DFT results

We ran r²SCAN on Mg5Zn12Al2 (space group C2/m) and found that its g(EF) is 0.29 per eV per atom.
We ran r²SCAN on the V-W-Mo-Cr compound VWMoCr (space group F-43m) and found that its g(EF) is 0.62 per eV per atom.
We ran r²SCAN on the Sc-Ag-Au-Zn compound Sc2AgAu2Zn3 (space group P-4m2) and found that its g(EF) is 0.51 per eV per atom.
We ran r²SCAN on the Y-Ni-Cu compound YNiCu3 (space group Cmcm) and found that its g(EF) is 0.56 per eV per atom.